Calculated properties

## Pbcn Mo2C(010) on R-3c ScBO3(10-11)
r²SCAN+rVV10 with HSE06 band edges results
remark: this method failed a lab check: a barrier's change between two metals on one substrate
Schottky barrier Φn: 1.93 eV
Schottky barrier Φp: 4.38 eV

## Pm-3m LaPb3(111) on Fm-3m Li2S(111)
r²SCAN+rVV10 with HSE06 band edges results
remark: this method failed a lab check: a barrier's change between two metals on one substrate
Schottky barrier Φn: 1.78 eV
Schottky barrier Φp: 2.54 eV

## CuZn(110) deposited on Sr-terminated SrHfO3(101)
r²SCAN+rVV10 with HSE06 band edges results
Schottky barrier Φn: 2.48 eV

## Pt(001) deposited on Al2SiO5(001)
r²SCAN+rVV10 with HSE06 band edges results
Schottky barrier Φn: 4.15 eV

## film of V3B2 on Si(001)
r²SCAN with HSE06 band edges results
remark: this method failed its lab check
Schottky barrier Φn: 0.51 eV
Schottky barrier Φp: 0.61 eV

## CuPd(110) deposited on corundum-type Ga2O3(01−12)
r²SCAN+rVV10 with HSE06 band edges results
Schottky barrier Φn: 1.52 eV

## CuMnAs(001) on MgO(100)
r²SCAN+rVV10 with HSE06 band edges results
remark: this method failed a lab check: a barrier's change between two metals on one substrate
Schottky barrier Φn: 3.45 eV
Schottky barrier Φp: 3.25 eV

## Ccce AuSn4(010) on P42/mnm MgH2(100)
r²SCAN+rVV10 with HSE06 band edges results
remark: this method failed a lab check: a barrier's change between two metals on one substrate
Schottky barrier Φn: 1.50 eV
Schottky barrier Φp: 3.38 eV

## P63/mmc Tb(0001) on P63/mmc WSe2(0001)
r²SCAN+rVV10 with HSE06 band edges results
remark: this method failed a lab check: a barrier's change between two metals on one substrate; 4f levels left out
Schottky barrier Φn: 0.46 eV
Schottky barrier Φp: 0.96 eV

## VSi2 on O-terminated diamond(001)
r²SCAN with HSE06 band edges results
remark: this method failed its lab check
Schottky barrier Φn: 3.09 eV
Schottky barrier Φp: 2.21 eV

## Ag(110) on TiS3(001)
r²SCAN+rVV10 with HSE06 band edges results
remark: this method failed a lab check: a barrier's change between two metals on one substrate
Schottky barrier Φn: 0.268 eV
Schottky barrier Φp: 0.818 eV

## Al(110) on Ca3PN(110)
r²SCAN+rVV10 with HSE06 band edges results
remark: this method failed a lab check: a barrier's change between two metals on one substrate
Schottky barrier Φn: 0.509 eV
Schottky barrier Φp: 1.11 eV

## ScAl3(111) on CsAgO(101)
r²SCAN+rVV10 with HSE06 band edges results
remark: this method failed a lab check: a barrier's change between two metals on one substrate
Schottky barrier Φn: 0.44 eV
Schottky barrier Φp: 2.30 eV

## PdHg(101) on CaPdF6(01-12)
r²SCAN+rVV10 with HSE06 band edges results
remark: this method failed a lab check: a barrier's change between two metals on one substrate
Schottky barrier Φn: 0.88 eV
Schottky barrier Φp: 3.55 eV

## film of Lu5Si3 on Ge(111)
r²SCAN with HSE06 band edges results
Schottky barrier Φn: 0.558 eV
Schottky barrier Φp: 0.0945 eV

## R-3m As(0001) on Cmcm La3TaO7(110)
r²SCAN+rVV10 with HSE06 band edges results
remark: this method failed a lab check: a barrier's change between two metals on one substrate
Schottky barrier Φn: 1.96 eV
Schottky barrier Φp: 2.97 eV